Computed values

When Ir2CoGa intermetallic in P4/mmm, No. 123 is calculated with r2SCAN, the volume of the conventional unit cell (4 atoms) is 53.60 Å³ and the volume per atom is 13.40 Å³.
We ran r2SCAN on Ca2Rh2Al intermetallic in Immm, No. 71 and found that its unit cell volume is 204.3 Å³ and its number of atoms in the cell is 10.
We ran optB86b-vdW on calcium magnesium selenide (CaMg2Se3) in Immm, No. 71 and found that its unit cell volume (Z = 2) is 267.5 Å³ and its volume per atom is 22.29 Å³.
When RbPCl6 in C2/m, No. 12 is calculated with LDA, the volume of the unit cell is 402.7 Å³ and the number of formula units Z is 2.
When HfCu intermetallic in Cmme, No. 67 is calculated with r2SCAN, the unit-cell volume (Z = 4) is 133.4 Å³.
When Al2TiO5 in Pbam is calculated with HSE06, the cell volume (Z = 2) is 182.7 Å³.
We ran PBEsol on TiOS in Cmmm and found that its unit cell volume (12 atoms) is 168.0 Å³.
When catangasite (Ca3Ga3TaSi2O14) is calculated with revTPSS, the unit cell volume is 285.9 Å³ and the number of formula units Z is 1.
When LiAgHgSiSe3Te in P1, No. 1 is calculated with r2SCAN, the unit cell volume (Z = 1) is 210.5 Å³.
When lithium neptunium oxide (Li3NpO4) in Fmmm, No. 69 is calculated with PBEsol, the unit cell volume is 659.8 Å³ and the number of atoms in the cell is 64.
We ran PBEsol on BaMgAuGe2 in F222 (remark: doubtful: it relaxed to a cell whose proportions differ from the given one's by over 8%) and found that its cell volume (20 atoms) is 453.1 Å³.
When GaBAsSb in Pmm2, No. 25 is calculated with r2SCAN, the conventional cell volume is 82.05 Å³, the number of atoms in the cell is 4 and the volume per atom is 20.51 Å³.
We ran r2SCAN on actinium tantalum oxide (AcTaO4) in Pca2_1, No. 29 and found that its conventional cell volume is 686.4 Å³ and its number of atoms in the cell is 48.
When Ti6O7 in R-3 is calculated with r2SCAN, the unit cell volume (hexagonal axes, Z = 3) is 390.8 Å³.
We ran r2SCAN on GaAl6P3As4 in C2/m and found that its unit cell volume (Z = 2) is 487.9 Å³ and its volume per atom is 17.43 Å³.
When wurtzite-derived Mg2SbN3 in Cmc21 is calculated with HSE06, the cell volume (24 atoms) is 322.2 Å³.
We ran SevenNet-l3i5 (machine-learned potential) on NiRhCu3 intermetallic in Imm2, No. 44 and found that its unit cell volume (Z = 2) is 122.7 Å³ and its volume per atom is 12.27 Å³.
When YFeSi in P4/nmm is calculated with r2SCAN, the cell volume V is 109.7 Å³, the number of formula units Z is 2 and the volume per atom is 18.28 Å³.
We ran PBEsol on Hf4In intermetallic in Immm, No. 71 and found that its unit cell volume is 214.9 Å³ and its number of formula units Z is 2.
When Sn4Se7S in R3m, No. 160 is calculated with mBEEF, the unit-cell volume (hexagonal axes) is 977.9 Å³, the number of formula units Z is 3 and the volume per atom is 27.16 Å³.
We ran HSE06 on orthorhombic Al2Mo3O12 and found that its unit cell volume (Z = 4) is 1045 Å³.
We ran MS-B86bl on RbK4CuO2S in P4/mmm, No. 123 and found that its unit cell volume is 263.2 Å³, its number of formula units Z is 1 and its volume per atom is 29.25 Å³.
We ran HISS on ZrNbMo2Cr4C4 in I4mm, No. 107 and found that its conventional cell volume is 268.4 Å³ and its number of formula units Z is 2.
We ran PBEsol on yttrium copper silicide (YCuSi) in P4/nmm, No. 129 and found that its unit cell volume (Z = 2) is 107.1 Å³.